{"compound": "amorphous Sn76Mg18Ga6 oxide", "method": "r²SCAN", "remark": "a learned potential made the glass", "static relative permittivity": 13.111}
{"compound": "aluminum tantalum oxide glass (Ta/(Al+Ta) = 0.3)", "method": "r²SCAN", "remark": "a learned potential made the glass", "static relative permittivity": 11.171}
{"compound": "Se-Sb-Ge glass (29 at.% Sb and 10 at.% Ge, balance Se)", "method": "r²SCAN", "remark": "a learned potential made the glass", "static relative permittivity": 20.712}
{"compound": "amorphous Al39Zn35In26 oxide", "method": "r²SCAN", "remark": "a learned potential made the glass", "static relative permittivity": 12.105}
{"compound": "lanthanum hafnium aluminum oxide glass (Hf/(La+Hf+Al) = 0.32, Al/(La+Hf+Al) = 0.19)", "method": "r²SCAN", "remark": "a learned potential made the glass", "static relative permittivity": 20.720}
{"compound": "As-Te-Se glass (33 at.% Te and 27 at.% Se, balance As)", "method": "r²SCAN", "remark": "a learned potential made the glass", "static relative permittivity": 18.4}
{"compound": "amorphous In86Zn8Al6 oxide", "method": "r²SCAN", "remark": "a learned potential made the glass", "static relative permittivity": 15.670}
{"compound": "amorphous Al53Ti47 oxide", "method": "r²SCAN", "remark": "a learned potential made the glass", "static relative permittivity": 16.806}
{"compound": "tantalum germanium oxide glass (Ta₀.₉₃Ge₀.₀₇O₂.₄₆₅)", "method": "r²SCAN", "remark": "a learned potential made the glass", "static relative permittivity": 18.162}
{"compound": "aluminum silicon germanium oxide glass (Si/(Al+Si+Ge) = 0.31, Ge/(Al+Si+Ge) = 0.12)", "method": "r²SCAN", "remark": "a learned potential made the glass", "static relative permittivity": 6.700}
{"compound": "amorphous Zn74Al18In8 oxide", "method": "r²SCAN", "remark": "a learned potential made the glass", "static relative permittivity": 10.942}
{"compound": "ITO glass (In:Sn = 86:14)", "method": "r²SCAN", "remark": "a learned potential made the glass", "static relative permittivity": 16.591}
{"compound": "Zr-doped SiO₂ glass (17 cation % Zr)", "method": "r²SCAN", "remark": "a learned potential made the glass", "static relative permittivity": 5.142}
{"compound": "S-Se-As glass (9 at.% Se and 8 at.% As, balance S)", "method": "r²SCAN", "remark": "a learned potential made the glass", "static relative permittivity": 5.305}
{"compound": "tantalum aluminum oxide glass (Al/(Ta+Al) = 0.45)", "method": "r²SCAN", "remark": "a learned potential made the glass", "static relative permittivity": 12.3}
{"compound": "SiCaON glass (34.3 at.% Si, 7.5 at.% Ca, 22.1 at.% O and 36.1 at.% N)", "method": "r²SCAN", "remark": "a learned potential made the glass", "static relative permittivity": 9.237}
{"compound": "amorphous Ge35Se34Te31", "method": "r²SCAN", "remark": "a learned potential made the glass", "static relative permittivity": 18.088}
{"compound": "IWO glass (In:W = 80:20)", "method": "r²SCAN", "remark": "a learned potential made the glass", "static relative permittivity": 14.927}
{"compound": "amorphous Sn69Ga25In6 oxide", "method": "r²SCAN", "remark": "a learned potential made the glass", "static relative permittivity": 13.572}
{"compound": "ITO glass (Sn:In = 73:27)", "method": "r²SCAN", "remark": "a learned potential made the glass", "static relative permittivity": 16.273}
{"compound": "SiC₀.₄₉₃ glass (2.376 g/cm3)", "method": "r²SCAN", "remark": "a learned potential made the glass", "static relative permittivity": 15.550}